Computed values

With DFT-r2SCAN, we obtain for rhombohedral Pd4 W1 in #166 a lowest optical phonon at the zone centre (negative if imaginary) of 51.13 cm⁻¹.

Calculations on Ba2MgTe3 in Pnma with r²SCAN+rVV10 yield a mean electron effective mass of 0.42 m_e.

Calculations on tetragonal Cu12 Fe1 In3 in #123 with DFT-PBEsol yield a lattice constant a of 3.790 Å, a lattice constant c of 14.56 Å, a density of 9.233 g/cm³, a mean distance to the nearest neighbour of 2.592 Å, a shortest distance from Fe to its first shell of neighbours of 2.486 Å and a longest distance from Fe to its first shell of neighbours of 2.680 Å.

Calculations on rhombohedral B2 Ba1 La1 O6 in #148 with DFT-r2SCAN yield a states at the Fermi level of 0.64 per eV per atom.